{"formula": "delafossite CuCoO2", "sg": "R-3m", "case": "temperature: 300, mass of: Co, mass: 27.0", "xc": "Boltzmann equation in r2SCAN+U, with Co's mass set to 27", "κ_C/(κ_P + κ_C) at T = 300 K (phonon BTE, r2SCAN+U, mass substitution on one element) [%]": 0.10, "τ_4ph⁻¹/τ_tot⁻¹ of heat-carrying modes (300 K, BTE, r²SCAN+U, modified mass for one element) [%]": 12.6, "mean free path above which phonons carry half of the heat at 300 K (Boltzmann transport equation, r²SCAN+U, altered mass for one element) [nm]": 123.2, "κ_L along a at 300 K (r2SCAN+U BTE, one element's mass changed) [W/mK]": 122.19, "b-axis κ_L at 300 K (r2SCAN+U, phonon BTE, one element's mass altered) [W/mK]": 122.19, "κ_L along c at 300 K (r2SCAN+U BTE, modified mass for one element) [W/mK]": 88.55}